A Cu-on-Zr antisite (Cu(Zr)) in NaCuZrS3 (sodium copper zirconium sulfide) (Cmcm) was studied in r2SCAN with HSE06 band edges, where its (2−/3−) CTL above the VBM equals 0.81 eV and its (2−/3−) CTL below the CBM equals 0.59 eV. A Te vacancy (V(Te)) in ordered AgIn0.5Ga0.5Te2 (I-4) was studied in HSE06 (remark: further charges may be stable), where its (2+/0) CTL above the VBM equals 0.33 eV, its (2+/0) CTL below the CBM equals 0.80 eV, its (0/2−) CTL above the VBM equals 0.87 eV and its (0/2−) CTL below the CBM equals 0.26 eV. N on S's site in r-BS (R-3m) was studied in r2SCAN+rVV10 with HSE06 band edges, where its (0/−) CTL above the VBM equals 0.93 eV and its (0/−) CTL below the CBM equals 2.03 eV. Within HSE06, substitutional Si on the Ga site (Si(Ga)) in CuAu-ordered Ga0.5Al0.5N is found to have a (+/0) CTL above the VBM of 4.12 eV and a (+/0) CTL below the CBM of 0.05 eV. Ta vacancy in Sr4RhTaO8 (Cmmm) was studied in r2SCAN with HSE06 band edges (remark: further charges may be stable), where its (2−/4−) CTL above the VBM equals 1.62 eV and its (2−/4−) CTL below the CBM equals 1.88 eV. The K interstitial (K(i)) in a-Al50N50 (mean over sites) was studied in HSE06 (remark: this method failed its lab check in oxides; a learned potential made the glass; the carrier often lies away from the defect), where its (+/0) CTL above the VBM equals 2.94 eV and its (+/0) CTL below the CBM equals 0.58 eV. Within HSE06, an Al vacancy (V(Al)) in GaAl2As3 (gallium aluminum arsenide) (Cc) (site 4a at 0.5 0.08 0.5) (remark: further charges may be stable) is found to have a (+/−) CTL above the VBM of 0.70 eV, a (+/−) CTL below the CBM of 1.38 eV, a (−/2−) CTL above the VBM of 0.98 eV, a (−/2−) CTL below the CBM of 1.10 eV, a (2−/3−) CTL above the VBM of 1.29 eV and a (2−/3−) CTL below the CBM of 0.79 eV. Li on Zn's site in Ag2ZnSiS4 (Pmn21) was studied in HSE06, where its (0/−) CTL above the VBM equals 0.18 eV and its (0/−) CTL below the CBM equals 2.36 eV. An O vacancy (V(O)) in CdMoTeO6 (P-42_1m) (site 4e at 0.18 0.68 0.43) was studied in DD-RSH-CAM, where its (2+/+) CTL above the VBM equals 2.93 eV and its (2+/+) CTL below the CBM equals 2.30 eV. Within r2SCAN with HSE06 band edges, F on O's site in BaMg(CO3)2 (R-3) is found to have a (+/0) CTL above the VBM of 3.21 eV, a (+/0) CTL below the CBM of 3.04 eV, a (0/−) CTL above the VBM of 3.42 eV and a (0/−) CTL below the CBM of 2.83 eV. The H interstitial (H(i)) in orthorhombic Sr2Si (Pnma) was studied in HSE06, where its (+/−) CTL above the VBM equals 0.50 eV and its (+/−) CTL below the CBM equals 0.32 eV. Within HSE06, an Al vacancy (V(Al)) in Ag3InAl2Se6 (silver indium aluminum selenide) (I-4) (site 2d at 0 0.5 0.75) is found to have a (3+/2+) CTL above the VBM of 0.00 eV and a (3+/2+) CTL below the CBM of 1.81 eV. Within HSE06, substitutional C on the N site (C(N)) in BeAl2SiN4 (I-42m) is found to have a (3+/+) CTL above the VBM of 0.11 eV, a (3+/+) CTL below the CBM of 4.58 eV, a (+/0) CTL above the VBM of 1.08 eV, a (+/0) CTL below the CBM of 3.61 eV, a (0/−) CTL above the VBM of 2.06 eV and a (0/−) CTL below the CBM of 2.63 eV. A Sb-on-Mg antisite (Sb(Mg)) in Mg4Sb2O9 (P-3c1) (site 4d at 1/3 2/3 0.02) was studied in DD-RSH-CAM, where its (3+/+) CTL above the VBM equals 4.24 eV and its (3+/+) CTL below the CBM equals 2.41 eV. Within HSE06, the Ga–P complex (Ga(Si)–P(C)) in 4H-SiC (P6_3mc) (remark: at or just beyond a band edge in HSE06) is found to have a (+/0) CTL above the VBM of -0.07 eV and a (+/0) CTL below the CBM of 3.21 eV. Within r2SCAN with HSE06 band edges, Nd substituting for Ag in silver magnesium tin sulfide Ag2MgSnS4 (No. 111) (remark: further charges may be stable; 4f levels left out) is found to have a (2+/0) CTL above the VBM of 0.85 eV and a (2+/0) CTL below the CBM of 0.75 eV. Within HSE06, the H interstitial (H(i)) in Sr3Ga2O6 (strontium gallium oxide) (I4/mmm) is found to have a (+/−) CTL above the VBM of 2.09 eV and a (+/−) CTL below the CBM of 0.76 eV. Substitutional N on the S site (N(S)) in Tb2Ti2O5S2 (I4/mmm) was studied in HSE06 (remark: 4f levels left out), where its (3+/2+) CTL above the VBM equals 0.50 eV and its (3+/2+) CTL below the CBM equals 1.39 eV. Within DD-RSH-CAM, substitutional Mg on the Ga site (Mg(Ga)) in ordered In0.75Ga0.25N (Cm) is found to have a (0/−) CTL above the VBM of 0.06 eV and a (0/−) CTL below the CBM of 0.92 eV. The Li interstitial (Li(i)) in rutile SnO2 was studied in HSE06, where its (+/0) CTL above the VBM equals 2.82 eV and its (+/0) CTL below the CBM equals 0.03 eV. Within HSE06, P vacancy in In4AsP3 (P-43m) is found to have a (3+/+) CTL above the VBM of 0.18 eV, a (3+/+) CTL below the CBM of 0.96 eV, a (+/−) CTL above the VBM of 0.84 eV and a (+/−) CTL below the CBM of 0.30 eV. A Te vacancy (V(Te)) in ordered Mg0.4Cd0.6Te0.2S0.8 (I-4m2) was studied in r2SCAN+rVV10 with HSE06 band edges, where its (2+/0) CTL above the VBM equals 0.42 eV, its (2+/0) CTL below the CBM equals 1.35 eV, its (0/−) CTL above the VBM equals 1.07 eV, its (0/−) CTL below the CBM equals 0.70 eV, its (−/2−) CTL above the VBM equals 1.47 eV and its (−/2−) CTL below the CBM equals 0.30 eV. A Bi-on-S antisite (Bi(S)) in BiScS3 (bismuth scandium sulfide) (P2_1/m) (site 2e at 0.73 0.25 0.97) was studied in HSE06, where its (3+/+) CTL above the VBM equals 0.80 eV, its (3+/+) CTL below the CBM equals 1.01 eV, its (+/0) CTL above the VBM equals 0.82 eV, its (+/0) CTL below the CBM equals 0.99 eV, its (0/−) CTL above the VBM equals 0.85 eV and its (0/−) CTL below the CBM equals 0.97 eV. A Ta vacancy (V(Ta)) in orthorhombic SrBi2Ta2O9 (Cmc2_1) was studied in DD-RSH-CAM, where its (+/0) CTL above the VBM equals 0.78 eV, its (+/0) CTL below the CBM equals 3.76 eV, its (0/−) CTL above the VBM equals 1.67 eV, its (0/−) CTL below the CBM equals 2.88 eV, its (−/2−) CTL above the VBM equals 2.21 eV and its (−/2−) CTL below the CBM equals 2.34 eV.